When Ti2Nb2CN3 (C2/m) is calculated with r2SCAN, the shortest distance between two atoms is 2.076 Å.